## ScBr$_2$Cl (#12)
r2SCAN+rVV10 results
electrons per atom (filled shells, Sc 3d): 1.5
electrons per atom (filled shells, Br 4p): 5.4
band centre from the valence band top (filled shells, Br 4p): -1.52 eV
electrons per atom (filled shells, Cl 3p): 5.4
band centre from the valence band top (filled shells, Cl 3p): -2.29 eV

## Mg2SnSiN4 (I-42m)
DFT-r2SCAN results
electrons per atom (filled shells, N 2p): 4.6
band centre from the valence band top (filled shells, N 2p): -2.56 eV

## NaAgS$_5$ (#13)
r2SCAN+rVV10 results
electrons per atom (filled shells, Ag 4d): 9.8
band centre from the valence band top (filled shells, Ag 4d): -3.27 eV
electrons per atom (filled shells, S 3p): 4.3
band centre from the valence band top (filled shells, S 3p): -3.69 eV

## Zr$_6$AlTe$_2$ (#189)
DFT-r2SCAN results
electrons per atom (filled shells, Zr 4d): 3.2
band centre from the Fermi level (filled shells, Zr 4d): -1.98 eV
electrons per atom (filled shells, Al 3p): 2.4
band centre from the Fermi level (filled shells, Al 3p): -2.33 eV
electrons per atom (filled shells, Te 5s): 1.6
band centre from the Fermi level (filled shells, Te 5s): -13.37 eV

## Yb$_4$Rh$_7$Sb$_6$ (#229)
DFT-r2SCAN results
electrons per atom (filled shells, Yb 5d): 2.1
electrons per atom (filled shells, Yb 4f): 13.7
band centre from the Fermi level (filled shells, Yb 4f): -0.52 eV
electrons per atom (filled shells, Rh 4d): 8.4
band centre from the Fermi level (filled shells, Rh 4d): -2.61 eV
electrons per atom (filled shells, Sb 5s): 1.4

## Ni$_{15}$CuZn$_4$ (#123)
DFT-r2SCAN results
electrons per atom (filled shells, Ni 3d): 8.9
band centre from the Fermi level (filled shells, Ni 3d): -1.89 eV
electrons per atom (filled shells, Cu 3d): 9.7
band centre from the Fermi level (filled shells, Cu 3d): -3.16 eV
electrons per atom (filled shells, Zn 3d): 10
band centre from the Fermi level (filled shells, Zn 3d): -7.29 eV

## Sr$_4$Zn$_2$GaSi$_5$ (#187)
DFT-r2SCAN results
electrons per atom (filled shells, Si 3p): 3.6
band centre from the Fermi level (filled shells, Si 3p): -2.71 eV

## Cu$_3$Au$_4$Al$_2$ (#12)
DFT-r2SCAN results
electrons per atom (filled shells, Cu 3d): 9.8
band centre from the Fermi level (filled shells, Cu 3d): -2.95 eV
electrons per atom (filled shells, Au 5d): 9.7
band centre from the Fermi level (filled shells, Au 5d): -5.40 eV
electrons per atom (filled shells, Al 3p): 2.6
band centre from the Fermi level (filled shells, Al 3p): -4.66 eV

## Rb$_3$Ce$_2$NdS$_6$ (#12)
r2SCAN+rVV10 results
electrons per atom (filled shells, Rb 4p): 6.0
band centre from the valence band top (filled shells, Rb 4p): -11.83 eV
electrons per atom (filled shells, Ce 5d): 1.7
electrons per atom (filled shells, Ce 4f): 1.2
band centre from the valence band top (filled shells, Ce 4f): -0.32 eV
electrons per atom (filled shells, Nd 5d): 1.7

## MgMn3Br8 (R-3m)
r2SCAN+U+rVV10 results
electrons per atom (filled shells, Mn 3d): 5.2
band centre from the valence band top (filled shells, Mn 3d): -3.23 eV
electrons per atom (filled shells, Br 4p): 5.6
band centre from the valence band top (filled shells, Br 4p): -2.21 eV

## HoCuW$_2$O$_8$ (#13)
DFT-r2SCAN results
electrons per atom (filled shells, O 2p): 4.9
band centre from the valence band top (filled shells, O 2p): -5.13 eV

## Ba$_2$LaF$_7$ (#14)
DFT-r2SCAN results
electrons per atom (filled shells, F 2p): 5.7
band centre from the valence band top (filled shells, F 2p): -1.05 eV